Calculated properties

[vdW-DF-C09] L12 VRh3: conventional cell volume = 53.40 Å³, number of formula units Z = 1
[rev-vdW-DF2] SrAu2Zn2 (I4/mmm): unit cell volume = 215.7 Å³, number of atoms in the cell = 10
[DFT (r2SCAN)] CdAl4As4S (R3m): unit-cell volume (hexagonal axes) = 698.0 Å³, number of atoms in the cell = 30, volume per atom = 23.27 Å³
[DFT (LDA)] SnGe7 (Pmm2): unit-cell volume = 185.2 Å³, number of formula units Z = 1
[DFT (r2SCAN)] full-Heusler Fe2TaAl (Fm-3m): volume of the conventional unit cell = 201.1 Å³, number of formula units Z = 4
[MACE-MPA-0 (machine-learned potential)] Ti2CuNi3Al2 (P-4m2): volume of the conventional unit cell (Z = 1) = 103.7 Å³
[SevenNet-l3i5 (machine-learned potential)] WPt (Pmma): cell volume V = 62.22 Å³, number of atoms in the cell = 4
[DFT (PBEsol)] ordered GaTe0.5S0.5 (P4/mmm): unit cell volume = 85.06 Å³, number of atoms in the cell = 4
[DFT (PBE)] CrMoN2 (P-3m1) (remark: doubtful): unit-cell volume (Z = 1) = 36.58 Å³, volume per atom = 9.145 Å³
[r2SCAN+rVV10] TiCl2F (P42/mmc): unit-cell volume (8 atoms) = 161.9 Å³, volume per atom = 20.24 Å³
[MACE-MPA-0 (machine-learned potential)] Mg2Pd2Al (C2/m): unit cell volume = 177.2 Å³, number of atoms in the cell = 10
[DFT (r2SCAN)] Th2VS5 (Pbam): cell volume V = 329.8 Å³, number of formula units Z = 2
[DFT (r2SCAN)] TiSn3S6Se2 (C2/m): unit cell volume = 569.2 Å³, number of atoms in the cell = 24, volume per atom = 23.72 Å³
[MACE-MPA-0 (machine-learned potential)] Sr2CuO3 (Immm): volume of the unit cell (Z = 2) = 179.3 Å³
[DFT (r2SCAN)] Pd5TlAs (P4/mmm): unit cell volume = 115.6 Å³, number of atoms in the cell = 7
[PBEsol+D3(BJ)] ordered AlSe0.5S0.5 (Cm): unit cell volume = 534.0 Å³, number of atoms in the cell = 24
[DFT (r2SCAN)] zinc-blende SnC (F-43m): unit cell volume = 128.9 Å³, number of atoms in the cell = 8
[rev-vdW-DF2] cubic Co3O4: unit cell volume (Z = 8) = 523.0 Å³
[DFT (PBEsol)] ZrTaP (P-62m): unit cell volume = 148.6 Å³, number of formula units Z = 3
[DFT (r2SCAN)] Sc3HfIn4 (Pmma): unit cell volume (Z = 2) = 353.3 Å³
[DFT (PBEsol)] K2I3Br (C2/m): unit cell volume = 595.8 Å³, number of formula units Z = 2
[PET-MAD-S 1.6 (machine-learned potential)] Y5ScZn6 (Immm): unit cell volume (24 atoms) = 528.4 Å³
[optB88-vdW] KAg2SbS3 (P-1): cell volume V (Z = 4) = 696.9 Å³
[r2SCAN+U] KV3O5 (P21): unit cell volume (18 atoms) = 215.3 Å³, volume per atom = 11.96 Å³